Simulation summary

trigonal Zn5HgSe3Te3 in #156, pressure: 0.5 GPa by DFT (r2SCAN) -> calculated minimum direct energy gap 0.752 eV
trigonal Si7Ge9 in #156, ε_[0001] = +0.8%, uniaxial by hybrid DFT (HSE06) -> calculated minimum direct energy gap 0.989 eV, strain-induced change in total energy 0.825 meV atom⁻¹, tension-positive uniaxial stress 1.520 GPa